Calculations on TaCuS3 (P2_1/m, monoclinic) with r²SCAN+rVV10 yield an ionisation energy of the monolayer of 6.01 eV, a monolayer electron affinity of 5.64 eV, a layer height h from lowest to highest nucleus of 7.36 Å, an interlayer spacing in the crystal of 9.75 Å and a closest interlayer contact distance of 3.54 Å.